Crystal	Symmetry	Method	Remark	Total magnetic moment [μB per formula unit]
LiGdS2	R-3m	GGA-PBEsol	other calculations of this phase find no net moment	7.0
K₂UBr₆	Fm3̄m, #225	HSE06	another spin order may be lower	2.00
Co₂C	Pnnm, #58	r²SCAN	-	0.00
Cs₂LuAlO₄	I4̄, #82	HSE06	-	0.00
CrMn2AlN	P4/mmm	rSCAN	another spin order may be lower	3.62
CaWO4	I41/a	SCAN	-	0.00
MoCrB₃	Cmcm, #63	r²SCAN	-	0.00
CoNiAl₂	P4/mmm, #123	r2SCAN+SOC	-	1.01